Calculated properties

| compound | space group | case | theory | remark | result |
|---|---|---|---|---|---|
| pentaniobium trisilicide (Nb5Si3) | I4/mcm | at a pressure of 12 GPa | PBEsol+DMFT | - | electronic heat capacity coefficient γ 7.504 mJ/(mol K²) |
| Mg3CdO4 | Cmmm | - | DFT-PBEsol | - | lowest optical phonon at the zone centre (negative if imaginary) 150.2 cm⁻¹; mean electronic relative permittivity 3.862; mean linear thermal expansion coefficient at 300 K 11.96 10⁻⁶/K; mean Grüneisen parameter at 300 K 1.732; heat capacity at constant pressure at 300 K 163.12 J/(mol K); entropy at 298.15 K 145.28 J/(mol K) |
| Pd2LaBa | Pmmn | - | r2SCAN, harmonic, at constant volume | - | harmonic heat capacity at 298 K by r2SCAN 98.4 J/(mol K) |
| B2 RhGa | Pm-3m | - | PBEsol+DMFT | - | electronic heat capacity coefficient γ 1.580 mJ/(mol K²) |
| RuTaLa | P4/nmm | - | DFT-r2SCAN | - | energy above hull 112 meV/atom; cohesive energy 6.28 eV/atom; states at Fermi level 1.14 per eV per atom; unenhanced Sommerfeld coefficient 8.07 mJ/(mol K²); density 10.08 g/cm³; formation energy with spin-orbit coupling -0.227 eV/atom |
| Ti6P2O | C2/m | - | PBEsol+DMFT | - | electronic heat capacity coefficient γ 18.846 mJ/(mol K²) |
| Cu13Ni3 | Amm2 | - | PBEsol+DMFT at 600 K with a fixed double counting | - | magnetic ions' share of the states at the poorer edge of the gap by DMFT, taken as 0 if there is no gap or a wide band sets it 0.00 %; electronic heat capacity coefficient by DMFT 23.4 mJ/(mol K²) |
| Ga2Ru2YLa | P-3m1 | - | DFT-r2SCAN | - | energy above hull 116 meV/atom; cohesive energy 4.88 eV/atom; states at Fermi level 0.61 per eV per atom; unenhanced Sommerfeld coefficient 8.58 mJ/(mol K²); density 7.53 g/cm³ |
| amorphous Ta44Si31Hf25 oxide | - | - | r2SCAN+rVV10 | a learned potential made the glass | vibrational entropy at 300 K 2.25 k_B per atom; zero-point energy 80.2 meV/atom |
| La3MgRh8 | R3m | - | DFT-r2SCAN | - | energy above hull 32 meV/atom; cohesive energy 5.35 eV/atom; states at Fermi level 0.62 per eV per atom; unenhanced Sommerfeld coefficient 17.5 mJ/(mol K²); density 9.65 g/cm³ |
| AlMgSc | P63/mmc | - | DFT-r2SCAN | - | energy above hull 34 meV/atom; cohesive energy 3.40 eV/atom; states at Fermi level 0.28 per eV per atom; unenhanced Sommerfeld coefficient 1.98 mJ/(mol K²); density 2.66 g/cm³ |
| monoclinic TaS3 | P21/m | - | r2SCAN+rVV10 | - | isochoric heat capacity (50 K) 16.4 J/(mol K); isochoric heat capacity (100 K) 42.4 J/(mol K); isochoric heat capacity (200 K) 75.2 J/(mol K); isochoric heat capacity (298 K) 87.2 J/(mol K); isochoric heat capacity (600 K) 96.4 J/(mol K); isochoric heat capacity (1000 K) 98.4 J/(mol K) |